Computed values

Formula; Symmetry; System; Functional; Remark; Result
hexagonal Sc5CuIn3 intermetallic; P63/mcm; -; r2SCAN; -; "quadrupole coupling size (In) 207 MHz; highest NQR line (In) 32.1 MHz"
BaPdSi3; I4mm; Sb substituting for Si (5-fold site), 1 in 15; r²SCAN+SOC; -; density of states within about 0.4 eV of the Fermi level 0.320 states/eV per atom
triclinic bismuth ruthenium oxide (BiRuO5); P1; -; r²SCAN+rVV10; -; net magnetic moment 0.0 μB/atom
orthorhombic Cs3S2Se2Ta; Fmm2; -; r2SCAN; -; lowest optical phonon at the zone centre (negative if imaginary) 34.75 cm⁻¹
GdZnAl; P63/mmc; -; r2SCAN; -; "plasma frequency 4.51 eV; rms Fermi velocity 6.23 ×10⁵ m/s; resistivity times mean free path 15.4 ×10⁻¹⁶ Ω m²; lowest plasma frequency 3.67 eV; highest plasma frequency 5.84 eV; resistivity times mean free path along best axis 9.67 ×10⁻¹⁶ Ω m²"
Re2Al; I4/mmm; -; r2SCAN; -; "unscreened plasma energy of free electrons 4.85 eV; least unscreened plasma energy over polarisations 4.36 eV; sunlight absorbed by an opaque piece 51 %; daylight through a 10 nm film 21 %; width of hyperbolic range 0.00 eV; mean interband ε2 from 800 to 2500 nm 9.0"
orthorhombic Al2SeTe2; Imm2; -; r²SCAN+rVV10 and r²SCAN; signs depend on the cell's orientation; "piezoelectric strain coefficient (d15) 5.5 pC/N; piezoelectric strain coefficient (d24) 10.6 pC/N; piezoelectric strain coefficient (d31) 1.1 pC/N; piezoelectric strain coefficient (d32) 0.7 pC/N; piezoelectric strain coefficient (d33) 0.8 pC/N"
CaIrO3; Cmcm; -; r2SCAN; -; "mean on site force constant (Ca) 122 N/m; mean on site force constant (Ir) 572 N/m; mean on site force constant (O) 208 N/m"